Computed values

[GGA-PBEsol] HfTl2Br2I4 (No. 12): unit cell volume (Z = 2) = 647.2 Å³
[r2SCAN+SOC] AgZn5Si (No. 123): unit cell volume = 109.5 Å³, number of atoms in the cell = 7
[PET-OMat-S (machine-learned potential)] ferruccite (NaBF4) (Cmcm): unit cell volume = 302.8 Å³, number of formula units Z = 4
[GGA-PBEsol] InPO4 (No. 141): unit cell volume = 265.7 Å³, number of atoms in the cell = 24
[r2SCAN+U] SnCrK2F6 (No. 139): unit cell volume (Z = 2) = 345.4 Å³, volume per atom = 17.27 Å³
[rev-vdW-DF2] IrCuAl4 (P4/mcc): unit cell volume = 188.0 Å³, number of atoms in the cell = 12
[r2SCAN+U] ThFeKO4 (No. 129): unit cell volume = 202.7 Å³, number of formula units Z = 2, volume per atom = 14.48 Å³
[HSE06 hybrid DFT] HfPbO3 (No. 74): unit cell volume = 278.4 Å³, number of formula units Z = 4
[rVV10] Bi3O4Cl (No. 15): unit cell volume = 578.9 Å³, number of formula units Z = 4
[HSE06 hybrid DFT] PbGa2O4 (Ama2): unit cell volume (Z = 4) = 430.4 Å³
[vdW-DF3-opt2] CaSr2BN3 (No. 123): unit cell volume = 114.2 Å³, number of formula units Z = 1, volume per atom = 16.31 Å³
[r2SCAN+U] RuCrSr2O6 (No. 87): unit cell volume (20 atoms) = 235.4 Å³, volume per atom = 11.77 Å³